Computed values

Crystal; Symmetry; Functional; Result
ZrPdP; P-62m; r2SCAN meta-GGA; "zirconium electric field gradient (V_zz) -4.31 ×10²¹ V/m²; η_Q(Zr) 0.05; Zr NQCC (absolute value) 18.4 MHz; maximum zirconium nuclear quadrupole resonance (NQR) frequency 5.50 MHz"
Hf2FeCoPt2Al2; P-4m2; r2SCAN meta-GGA; cobalt electric field gradient (V_zz) -0.31 ×10²¹ V/m²
Rb₄Mn₃SnCl₁₂; Im3̄m, #229; r2SCAN+U+rVV10; "rubidium electric field gradient (V_zz) 1.12 ×10²¹ V/m²; η_Q(Rb) 0.00; Rb NQCC (absolute value) 3.60 MHz; maximum rubidium nuclear quadrupole resonance (NQR) frequency 1.80 MHz; manganese electric field gradient (V_zz) -2.75 ×10²¹ V/m²; η_Q(Mn) 0.00"
Sr₂LaAg₃; Cmmm, #65; r2SCAN meta-GGA; "lanthanum electric field gradient (V_zz) -0.83 ×10²¹ V/m²; η_Q(La) 0.70; La NQCC (absolute value) 4.14 MHz; maximum lanthanum nuclear quadrupole resonance (NQR) frequency 0.842 MHz"